DFT results

HSE06 predicts that KTlCdSiS$_4$ in I222 has a unit cell volume of 399.2 Å³ and a number of formula units Z of 2.

r2SCAN+rVV10 gives C$_4$H$_6$N$_6$O$_5$ in P2$_1$ a unit cell volume of 396.1 Å³ and a number of formula units Z of 2.

SevenNet-0 (machine-learned potential) gives KSrGeO$_3$F in P$\bar{6}$m2 a unit cell volume of 140.1 Å³, a number of formula units Z of 1 and a volume per atom of 20.02 Å³.

r2SCAN+rVV10 predicts that K$_3$CuZn$_2$As$_3$ in P$\bar{6}$2m has a unit cell volume (Z = 1) of 228.5 Å³.

r²SCAN gives NbCoBe$_4$ in P6/mmm a unit cell volume of 179.8 Å³ and a number of atoms in the cell of 18.

r2SCAN+U+rVV10 gives ordered Cs$_{0.5}$K$_{0.5}$NiCl$_4$ in R$\bar{3}$ a unit cell volume (hexagonal axes) of 1053 Å³, a number of atoms in the cell of 36 and a volume per atom of 29.25 Å³.

GGA-PBE gives chalcopyrite MgSiP2 in I-42d a unit cell volume (16 atoms) of 338.5 Å³.

r²SCAN gives MgSn in Amm2 a unit cell volume of 287.6 Å³ and a number of formula units Z of 6.

PET-OMAD-S (machine-learned potential) gives SiGe in P$\bar{3}$m1 a unit cell volume of 84.99 Å³, a number of formula units Z of 2 and a volume per atom of 21.25 Å³.

r²SCAN predicts that TiAg2Al4 in R-3m has a unit cell volume (hexagonal axes, Z = 3) of 357.9 Å³.

GGA-PBEsol predicts that CsCl-type RuZr has a unit cell volume of 33.68 Å³, a number of formula units Z of 1 and a volume per atom of 16.84 Å³.

LDA gives CoPtNi$_2$ in P4/mmm a unit cell volume of 45.51 Å³, a number of formula units Z of 1 and a volume per atom of 11.38 Å³.